Calculated properties

formula	symmetry	theory	n(N 2p) per atom summed over filled states	barycentre of the filled part of the N 2p band referenced to the Fermi energy [eV]
La3 N1 Zn1	Pm-3m, #221	r²SCAN+rVV10	3.9	-2.97